Computed values

Ba2CaB2Se6 (C2/m, No. 12) / HSE06 hybrid DFT / volume of the conventional unit cell 612.1 Å³ / number of formula units Z 2 / volume per atom 27.82 Å³
Lu2OSeF2 (R-3m, No. 166) / DFT (PBEsol) / volume of the conventional unit cell (hexagonal axes, 36 atoms) 522.1 Å³
Mn2Fe5Al (I4/mmm, No. 139) / r2SCAN meta-GGA / volume of the conventional unit cell 199.0 Å³ / number of atoms in the cell 16 / volume per atom 12.44 Å³
KRbSn2S3 (R-3m, No. 166) / r2SCAN meta-GGA / volume of the conventional unit cell (hexagonal axes, 21 atoms) 738.6 Å³
Mg2Cu3Ge (P63/mmc, No. 194) / OFR2 / volume of the conventional unit cell 171.2 Å³ / number of formula units Z 2
Rb2CdO2 (Ibam, No. 72) / r²SCAN+D3(BJ) / volume of the conventional unit cell 417.7 Å³ / number of atoms in the cell 20
K2LaRuO6 (Fm-3m) / PET-OMAD-S (machine-learned potential) / volume of the conventional unit cell 614.1 Å³ / number of atoms in the cell 40 / volume per atom 15.35 Å³
Tl2HSBr (P21/m, No. 11) / HSE06 hybrid DFT / volume of the conventional unit cell (10 atoms) 291.8 Å³
Ba3PbBi4O12 (P1, No. 1) / r2SCAN meta-GGA / volume of the conventional unit cell (Z = 1) 330.8 Å³
Sc3Pb (P63/mmc, No. 194) / r2SCAN meta-GGA / volume of the conventional unit cell (8 atoms) 188.1 Å³ / volume per atom 23.52 Å³
GaB4As5 (Cm, No. 8) / r2SCAN meta-GGA / volume of the conventional unit cell (Z = 2) 305.1 Å³
Ga6P2AsSb3 (P3m1, No. 156) / SevenNet-0 (machine-learned potential) / volume of the conventional unit cell (Z = 1) 307.4 Å³ / volume per atom 25.62 Å³
Y2Te2S (Pbcn, No. 60) / r²SCAN+rVV10 / volume of the conventional unit cell 616.4 Å³ / number of formula units Z 4
LaFI2 (P63/mmc, No. 194) / DFT-LDA / volume of the conventional unit cell 232.1 Å³ / number of atoms in the cell 8 / volume per atom 29.01 Å³
CdGeMg2O4 (Pmm2, No. 25) / rev-vdW-DF2 / volume of the conventional unit cell (Z = 1) 113.1 Å³
TiTa2V3N6 (P3m1) / r²SCAN+D3(BJ) / volume of the conventional unit cell 112.9 Å³ / number of atoms in the cell 12
TiAgIn (F-43m) / r2SCAN meta-GGA / volume of the conventional unit cell 249.7 Å³ / number of formula units Z 4 / volume per atom 20.81 Å³
MgPb3Sn2S6 (P3m1, No. 156) / r2SCAN meta-GGA / volume of the conventional unit cell 293.1 Å³ / number of atoms in the cell 12 / volume per atom 24.42 Å³
NaLi4NBr2 (R-3m, No. 166) / MS-B86bl / volume of the conventional unit cell (hexagonal axes) 414.1 Å³ / number of formula units Z 3
C6H5IN2 (P-1, No. 2) / r²SCAN+D3(BJ) / volume of the conventional unit cell (28 atoms) 370.5 Å³
Mo3WTe2S2Se4 (Pm, No. 6) / r²SCAN+rVV10 / volume of the conventional unit cell (12 atoms) 257.5 Å³
HgCdSeTe (R3m, No. 160) / DFT (PBE) / volume of the conventional unit cell (hexagonal axes) 401.7 Å³ / number of formula units Z 3
Ba2CdBiAs (Cmc21, No. 36) / DFT (PBEsol) / volume of the conventional unit cell 694.9 Å³ / number of formula units Z 4
Sr2Pt6Si (C2/m) / DFT (PBEsol) / volume of the conventional unit cell 327.2 Å³ / number of atoms in the cell 18 / volume per atom 18.18 Å³